Simulation summary

Calculations on Rh2 Ti1 Zn1 (P4/mmm) with PBEsol yield a resistivity times mean free path, ρλ (in the basal plane) of 28.34 10⁻¹⁶ Ω m², a Poisson's ratio (Hill average) of 0.333, a longitudinal speed of sound in a polycrystal of 5.706 km/s, a transverse speed of sound in a polycrystal of 2.853 km/s and an elastic Debye temperature of 398.0 K.